Computed values

When GaAgCu4 in Cmmm is calculated with MACE-MPA-0 (machine-learned potential), the volume of the unit cell is 163.1 Å³ and the number of formula units Z is 2.
When AlTiCo in I4mm is calculated with MACE-MPA-0 (machine-learned potential), the volume of the unit cell (Z = 2) is 83.30 Å³.